{"formula": "Rb2AuI", "sg": "R-3m", "xc": "HSE06", "unit cell volume (hexagonal axes, 12 atoms) [Å³]": 585.2}
{"formula": "GeSb2S2Te2", "sg": "R3m", "xc": "rVV10", "unit cell volume (hexagonal axes) [Å³]": 583.2, "number of atoms in the cell": 21, "volume per atom [Å³]": 27.77}
{"formula": "K4SSe", "sg": "R-3m", "xc": "PET-OMAD-S+D3(BJ) (machine-learned potential)", "unit cell volume (hexagonal axes) [Å³]": 589.1, "number of formula units Z": 3}
{"formula": "scheelite ZrGeO4", "xc": "r2SCAN", "unit cell volume [Å³]": 251.5, "number of atoms in the cell": 24, "volume per atom [Å³]": 10.48}
{"formula": "AlSnTe2", "sg": "P4/mmm", "xc": "r2SCAN", "unit cell volume (Z = 1) [Å³]": 115.4, "volume per atom [Å³]": 28.86}
{"formula": "Tl2VCS", "sg": "P-6m2", "xc": "BLYP", "unit cell volume [Å³]": 112.4, "number of atoms in the cell": 5, "volume per atom [Å³]": 22.48}
{"formula": "B2PSb", "sg": "I-42d", "xc": "Hartree-Fock", "unit cell volume [Å³]": 237.6, "number of formula units Z": 4}
{"formula": "hexagonal diamond Sn", "xc": "PET-OMat-S (machine-learned potential)", "unit cell volume (4 atoms) [Å³]": 147.1, "volume per atom [Å³]": 36.79}
{"formula": "IrAuCd2H2", "sg": "P4/mmm", "xc": "r2SCAN", "unit cell volume [Å³]": 79.38, "number of formula units Z": 1}
{"formula": "Tl2MnCrF7", "sg": "Imma", "xc": "PBE+U", "unit cell volume (Z = 4) [Å³]": 736.1}
{"formula": "TiAu3", "sg": "Pmmn", "xc": "r2SCAN", "unit cell volume [Å³]": 135.5, "number of atoms in the cell": 8}
{"formula": "Cu2IBr", "sg": "P-4m2", "xc": "PBE", "unit cell volume (4 atoms) [Å³]": 104.4}
{"formula": "GeI2", "sg": "P63mc", "xc": "rev-vdW-DF2", "unit cell volume (Z = 2) [Å³]": 223.8}
{"formula": "FeBr3", "sg": "R-3", "xc": "rev-vdW-DF2", "unit cell volume (hexagonal axes, Z = 6) [Å³]": 647.6, "volume per atom [Å³]": 26.99}
{"formula": "LiSi3As3", "sg": "Pbam", "xc": "r²SCAN+rVV10", "unit cell volume [Å³]": 633.1, "number of atoms in the cell": 28, "volume per atom [Å³]": 22.61}
{"formula": "La2CuInS5", "sg": "Pnma", "xc": "r2SCAN", "unit cell volume (Z = 4) [Å³]": 778.0}
{"formula": "Hf2PdCu2", "sg": "I4/mmm", "xc": "BEEF-vdW", "unit cell volume (10 atoms) [Å³]": 167.2}
{"formula": "MgAs3P", "sg": "Pc", "xc": "r2SCAN", "unit cell volume [Å³]": 225.4, "number of atoms in the cell": 10, "volume per atom [Å³]": 22.54}
{"formula": "Na2ZrF6", "sg": "Fddd", "xc": "r2SCAN", "unit cell volume [Å³]": 985.0, "number of atoms in the cell": 72}
{"formula": "CaMgVN3", "sg": "Cc", "xc": "r2SCAN", "unit cell volume (Z = 4) [Å³]": 323.0, "volume per atom [Å³]": 13.46}
{"formula": "zinc-blende CuO", "xc": "PBEsol", "unit cell volume [Å³]": 88.30, "number of atoms in the cell": 8}
{"formula": "TiPd", "sg": "P4/mmm", "xc": "MACE-MPA-0 (machine-learned potential)", "unit cell volume [Å³]": 31.57, "number of atoms in the cell": 2}
{"formula": "TlI", "sg": "P63/mmc", "xc": "rev-vdW-DF2", "unit cell volume [Å³]": 212.1, "number of formula units Z": 2}
{"formula": "Ra3SiO5", "sg": "I4/mcm", "xc": "r2SCAN", "unit cell volume [Å³]": 651.6, "number of atoms in the cell": 36}